Computed values

Crystal & Space group & Method & Result \\
\hline
Y2Rh5InGe2 & P4/mbm & r²SCAN & Ge-site V$_{zz}$ -3.77 ×10²¹ V/m²; quadrupole asymmetry parameter for germanium 0.25; modulus of the germanium nuclear quadrupole coupling e²Qq/h 17.9 MHz; highest zero-field quadrupole resonance frequency of the Ge nuclei 2.96 MHz \\
CsTlSbF5 & Cmcm & r²SCAN & Sb-site V$_{zz}$ -32.0 ×10²¹ V/m²; quadrupole asymmetry parameter for antimony 0.12; modulus of the antimony nuclear quadrupole coupling e²Qq/h 421 MHz; highest zero-field quadrupole resonance frequency of the Sb nuclei 126 MHz \\
ZnMn2O8 & P-3 & r2SCAN+rVV10 & Zn-site V$_{zz}$ -0.25 ×10²¹ V/m²; quadrupole asymmetry parameter for zinc 0.00; modulus of the zinc nuclear quadrupole coupling e²Qq/h 0.726 MHz; highest zero-field quadrupole resonance frequency of the Zn nuclei 0.218 MHz; Mn-site V$_{zz}$ -1.06 ×10²¹ V/m²; quadrupole asymmetry parameter for manganese 0.00 \\
monoclinic Mn$_{2}$WV$_{6}$ & #12 & r²SCAN & W-site V$_{zz}$ -3.77 ×10²¹ V/m²; quadrupole asymmetry parameter for tungsten 0.68; Mn-site V$_{zz}$ 1.33 ×10²¹ V/m²; quadrupole asymmetry parameter for manganese 0.76; modulus of the manganese nuclear quadrupole coupling e²Qq/h 10.6 MHz; highest zero-field quadrupole resonance frequency of the Mn nuclei 2.93 MHz \\
orthorhombic CrPd$_{3}$O$_{6}$ & #65 & r²SCAN & Cr-site V$_{zz}$ 8.57 ×10²¹ V/m²; quadrupole asymmetry parameter for chromium 0.34; modulus of the chromium nuclear quadrupole coupling e²Qq/h 31.1 MHz; highest zero-field quadrupole resonance frequency of the Cr nuclei 15.8 MHz \\
monoclinic GaBa$_{2}$LiO$_{4}$ & #11 & r²SCAN & Li-site V$_{zz}$ 0.40 ×10²¹ V/m²; quadrupole asymmetry parameter for lithium 0.11; modulus of the lithium nuclear quadrupole coupling e²Qq/h 0.386 MHz; highest zero-field quadrupole resonance frequency of the Li nuclei 0.193 MHz; Ga-site V$_{zz}$ -2.43 ×10²¹ V/m²; quadrupole asymmetry parameter for gallium 0.04 \\
orthorhombic RePbO$_{4}$Cl & #31 & r²SCAN & Pb-site V$_{zz}$ -10.7 ×10²¹ V/m²; quadrupole asymmetry parameter for lead 0.77; Re-site V$_{zz}$ 15.0 ×10²¹ V/m²; quadrupole asymmetry parameter for rhenium 0.27; modulus of the rhenium nuclear quadrupole coupling e²Qq/h 704 MHz; highest zero-field quadrupole resonance frequency of the Re nuclei 208 MHz \\
hexagonal Rh$_{3}$MgB$_{2}$ & #191 & r²SCAN & B-site V$_{zz}$ -0.04 ×10²¹ V/m²; quadrupole asymmetry parameter for boron 0.00; modulus of the boron nuclear quadrupole coupling e²Qq/h 0.040 MHz; highest zero-field quadrupole resonance frequency of the B nuclei 0.020 MHz \\
orthorhombic InNaRb$_{2}$P$_{2}$ & #72 & r2SCAN+rVV10 & Rb-site V$_{zz}$ -2.56 ×10²¹ V/m²; quadrupole asymmetry parameter for rubidium 0.13; modulus of the rubidium nuclear quadrupole coupling e²Qq/h 8.26 MHz; highest zero-field quadrupole resonance frequency of the Rb nuclei 4.14 MHz; Na-site V$_{zz}$ 0.98 ×10²¹ V/m²; quadrupole asymmetry parameter for sodium 0.21 \\
LaIn2Bi & P4/mmm & r2SCAN+rVV10 & La-site V$_{zz}$ -0.30 ×10²¹ V/m²; quadrupole asymmetry parameter for lanthanum 0.00; modulus of the lanthanum nuclear quadrupole coupling e²Qq/h 1.51 MHz; highest zero-field quadrupole resonance frequency of the La nuclei 0.323 MHz; In-site V$_{zz}$ -12.1 ×10²¹ V/m²; quadrupole asymmetry parameter for indium 0.79 \\
NaCaAlF6·H2O & P21/c & r²SCAN & O-site V$_{zz}$ -13.6 ×10²¹ V/m²; quadrupole asymmetry parameter for oxygen 0.82; modulus of the oxygen nuclear quadrupole coupling e²Qq/h 8.39 MHz; highest zero-field quadrupole resonance frequency of the O nuclei 2.29 MHz \\
tetragonal Fe$_{4}$YSb$_{2}$ & #136 & r²SCAN & Y-site V$_{zz}$ 0.68 ×10²¹ V/m²; quadrupole asymmetry parameter for yttrium 0.06; Fe-site V$_{zz}$ 3.92 ×10²¹ V/m²; quadrupole asymmetry parameter for iron 0.17; Sb-site V$_{zz}$ 10.7 ×10²¹ V/m²; quadrupole asymmetry parameter for antimony 0.30 \\
orthorhombic PtZrMg & #62 & r²SCAN & Mg-site V$_{zz}$ -0.94 ×10²¹ V/m²; quadrupole asymmetry parameter for magnesium 0.80; modulus of the magnesium nuclear quadrupole coupling e²Qq/h 4.50 MHz; highest zero-field quadrupole resonance frequency of the Mg nuclei 1.23 MHz; Zr-site V$_{zz}$ 5.48 ×10²¹ V/m²; quadrupole asymmetry parameter for zirconium 0.01 \\
hexagonal InSc$_{4}$C$_{2}$Sb & #187 & r²SCAN & In-site V$_{zz}$ -31.5 ×10²¹ V/m²; quadrupole asymmetry parameter for indium 0.00; modulus of the indium nuclear quadrupole coupling e²Qq/h 588 MHz; highest zero-field quadrupole resonance frequency of the In nuclei 98.0 MHz; C-site V$_{zz}$ 0.45 ×10²¹ V/m²; quadrupole asymmetry parameter for carbon 0.00 \\
Au4Zn & I4/m & r²SCAN & Zn-site V$_{zz}$ -0.62 ×10²¹ V/m²; quadrupole asymmetry parameter for zinc 0.00; modulus of the zinc nuclear quadrupole coupling e²Qq/h 1.82 MHz; highest zero-field quadrupole resonance frequency of the Zn nuclei 0.546 MHz \\
K4MgU3N8 & R-3m & r²SCAN & Mg-site V$_{zz}$ 1.19 ×10²¹ V/m²; quadrupole asymmetry parameter for magnesium 0.00; modulus of the magnesium nuclear quadrupole coupling e²Qq/h 5.71 MHz; highest zero-field quadrupole resonance frequency of the Mg nuclei 1.71 MHz; U-site V$_{zz}$ 77.9 ×10²¹ V/m²; quadrupole asymmetry parameter for uranium 0.68 \\